Simulation summary

r²SCAN gives the point defect Ru_Mn in rocksalt MnN (1 out of 16) (remark: not the ground state) an average DOS within approximately ±0.4 eV of the Fermi level of 0.395 states/eV per atom, a spin polarization near E_F of 46.22 %, a total spin moment per cell of 57.68 Bohr magnetons and a highest spin magnetic moment among all atomic sites of 3.546 Bohr magnetons. r²SCAN + SOC gives monoclinic RhSbS₄ in C2/m (remark: The undoped crystal's own electrons and holes change the coefficient by 10 μV/K or more up to 10¹⁸ per cm³ at 900 K, and the second set's often at heavier doping and lower temperature too. Those values hang on the gap, and on giving electrons and holes the same relaxation time. r2SCAN usually makes a gap too narrow. HSE06 gives these bands a gap of 1.69 eV) a σ/τ at zero doping and T = 600 K of 5.8e-05 ×10¹⁸ per Ω m s and a σ/τ at zero doping and T = 900 K of 0.0066 ×10¹⁸ per Ω m s. r²SCAN+U gives trigonal Ni₂PdF₆ in P-31m (300 K) a frequency below which phonons contribute 50% of κ_L of 65 1/cm and a frequency below which phonons contribute 90% of κ_L of 157 1/cm. r²SCAN gives cubic Ti₆InSb in Pm-3 a Ti-projected spin moment magnitude from a calculation with spin-orbit coupling of 0.80 Bohr magnetons and a total spin magnetic moment with spin-orbit coupling of 6.78 μB per formula unit. r²SCAN predicts that orthorhombic WRuB in Pnma has a Re(ε) at 633 nm of 8.8 and an optical dielectric constant (imaginary part, 633 nm) of 31. r²SCAN predicts that tetragonal Sc₂MgCo₅B₂ in P4/mbm has a Sc 3d orbital occupancy per atom of 1.9, a centroid of the occupied Sc 3d PDOS (E_F = 0) of -2.11 eV, a Co 3d orbital occupancy per atom of 7.9, a centroid of the occupied Co 3d PDOS (E_F = 0) of -1.70 eV, a B 2p orbital occupancy per atom of 2.8 and a centroid of the occupied B 2p PDOS (E_F = 0) of -3.86 eV. r²SCAN + SOC predicts that mobile holes (h⁺) in calciotantite (CaTa₄O₁₁) has an absolute Seebeck coefficient S(T = 900 K) at doping level N = 1e+18 cm⁻³ of 797 μV K⁻¹, an absolute Seebeck coefficient S(T = 900 K) at doping level N = 1e+19 cm⁻³ of 599 μV K⁻¹, an absolute Seebeck coefficient S(T = 900 K) at doping level N = 1e+20 cm⁻³ of 402 μV K⁻¹ and an absolute Seebeck coefficient S(T = 900 K) at doping level N = 1e+21 cm⁻³ of 216 μV K⁻¹. r²SCAN + SOC predicts that orthorhombic CaIr₂B₂ in Fddd (remark: The undoped crystal's own electrons and holes change the coefficient by 10 μV/K or more up to 10²¹ per cm³ at 300 K, up to 10²¹ at 600 K and up to 10²¹ at 900 K, and the second set's often at heavier doping and lower temperature too. Those values hang on the overlap, and on giving electrons and holes the same relaxation time. r2SCAN can close a real gap. HSE06 gives these bands no gap) has a Seebeck coefficient at zero doping and 300 K with 1/τ(E) ∝ DOS(E) of 2 μV K⁻¹, a Seebeck coefficient at zero doping and 600 K with 1/τ(E) ∝ DOS(E) of 7 μV K⁻¹ and a Seebeck coefficient at zero doping and 900 K with 1/τ(E) ∝ DOS(E) of 13 μV K⁻¹. r²SCAN predicts that triclinic CuNbO₃F in P-1 has an effective hole mass along a direction tilted 32° from the normal to the b–c plane of 9.2 m0, a hole eff. mass (17° from c) of 11 m0 and an effective hole mass along a direction 28 degrees from the crystallographic b axis of 27 m0. r²SCAN gives trigonal Zr₁₀Ga₆N in P-31m an average interband ε₂ between 800 and 2500 nm of 32. r²SCAN gives tetragonal CeGdAs in I4/mmm a Gd 4f orbital occupancy per atom of 7.0, a centroid of the occupied Gd 4f PDOS (E_F = 0) of -5.76 eV, an As 4s orbital occupancy per atom of 1.5, a centroid of the occupied As 4s PDOS (E_F = 0) of -11.09 eV, an As 4p orbital occupancy per atom of 3.7 and a centroid of the occupied As 4p PDOS (E_F = 0) of -3.14 eV. r²SCAN gives tetragonal Sc₅Cu₂Bi in I4/mcm an imaginary part of the interband dielectric function at 3 eV of 11 and an imaginary part of the interband dielectric function at 5 eV of 7.0. r²SCAN gives Sr2La2MgRuO8 in P4/mmm a calculated E_g of 0.00 eV. PBEsol + SOC gives LaPt in Cmcm a phonon energy at which the cumulative resistivity at 77 K reaches 50% of its total of 8.4 meV. r²SCAN + SOC predicts that monoclinic KScCrBr₆ in C2/c has a m_orb(Cr) for M ∥ [1 0 −0.39] of -0.006 Bohr magnetons. r²SCAN+U, quasi-harmonic to first order gives monoclinic BaMn₂O₄ in P2₁/m a r2SCAN+U mean linear CTE at 300 K of 13.1 10⁻⁶/K, a r²SCAN+U average coefficient of linear thermal expansion between 300 and 1000 K of 14.2 10⁻⁶/K, an average Grüneisen parameter at 300 K (r2SCAN+U) of 1.46 and a (∂p/∂T)_V (300 K, r2SCAN+U) of 3.44 MPa/K. r²SCAN gives tetragonal NbMnAl₂ in P4/mmm an unscreened plasma frequency of 4.78 eV, a root-mean-square Fermi velocity of 5.46 ×10⁵ m/s, a λ × ρ_0 of 12.7 ×10⁻¹⁶ Ω m², a ħω_p,min of 4.07 eV, a highest plasma frequency ω_p in any direction of 5.10 eV and a product of bulk resistivity and mean free path (ρ_0λ) along the optimal axis of 11.3 ×10⁻¹⁶ Ω m². r²SCAN predicts that tetragonal MgInRhO₄ in P4₁22 has a 1D u_rms(Mg) at 298 K of 0.074 Å, a 1D u_rms(In) at 298 K of 0.069 Å, a 1D u_rms(Rh) at 298 K of 0.056 Å and a 1D u_rms(O) at 298 K of 0.074 Å. r²SCAN gives hexagonal YCoP in P6₃/mmc an imaginary part of the interband dielectric function at 3 eV of 4.6 and an imaginary part of the interband dielectric function at 5 eV of 9.1. r²SCAN gives tetragonal Zr₅Fe₄Ir in P4/mmm a cell volume per atom of 16.9 Å3/atom. r²SCAN+rVV10 gives ZrNbTe4 in C2/m a zirconium electric field gradient (V_zz) of -6.08 ×10²¹ V/m², a Zr quadrupolar asymmetry parameter η_Q of 0.25, an unsigned quadrupole coupling constant (QCC) of Zr of 25.9 MHz, a highest ν_NQR(Zr) of 7.67 MHz, a niobium electric field gradient (V_zz) of -6.45 ×10²¹ V/m² and a Nb quadrupolar asymmetry parameter η_Q of 0.37. r²SCAN gives hexagonal Hf₅Sn₄ in P6₃/mcm an incompressibility of 119 GPa. r²SCAN with HSE06 band edges gives the point defect C_P in tetragonal Mg₂SnSiP₄ in I-4 a number of unpaired electrons (q = 0) of 1 and a number of unpaired electrons (q = -1) of 0.00. r²SCAN with HSE06 band edges gives the point defect Hᵢ in cubic Cu₆TaNbSe₈ in F-43m (under the most favorable growth conditions for the defect) a formation energy at the VBM for charge state +1 of 1.13 eV, a formation energy at the VBM for charge state 0 of 2.07 eV and a formation energy at the VBM for charge state -1 of 3.53 eV. HSE gives rhombohedral HgGa₄As₄S in R3m a minimum vertical separation between the two lowest conduction bands near the CBM (HSE06, up to 5 eV) of 0.56 eV. r²SCAN with the gap of HSE06, with independent particles gives trigonal SrMgZnN₂ in P3 a k_film(193 nm) of 1.19 and a refractive index n of the film at 193 nm of 2.19. LDA gives Ti2CoPd in P4/mmm (remark: doubtful: it includes the strain energy of another functional's geometry) a formation energy from the elements of -0.47 eV per atom. PET-OMAD-S (machine-learned potential) predicts that trigonal Zr₃Pt₂NiGe₃ in P3m1 (ε_biax = -1% in the (11-20) plane) has a cell volume per atom of 18.2 Å3/atom. HSE predicts that the (010) surface of orthorhombic LiZn(CO₃)(OH) in Pmn2₁ (top layer O, then Zn, from the bulk band edges) has a surface electron affinity (EA) of 2.17 eV. GGA-PBEsol predicts that Sn substituting for Sb in BaLaSb in I4/mmm (1 in 10) has an energy of substitution of 0.82 eV. r²SCAN gives orthorhombic TiCoZn in Cmcm an unsigned quadrupole coupling constant (QCC) of Co of 6.42 MHz, a highest ν_NQR(Co) of 1.38 MHz, a zinc electric field gradient (V_zz) of 7.59 ×10²¹ V/m², a Zn quadrupolar asymmetry parameter η_Q of 0.31, an unsigned quadrupole coupling constant (QCC) of Zn of 22.4 MHz and a highest ν_NQR(Zn) of 6.59 MHz. r²SCAN+rVV10 gives MgHfN2 in I41/amd a ρ_calc of 8.65 g/cm^3, an E_hull (compound itself excluded from the hull) of -158 meV per atom and a cohesive energy of the solid of 6.27 eV per atom.